First-principles data

- Ta2MoSi2 (space group P4/mbm): r²SCAN heat of formation -0.52 eV/atom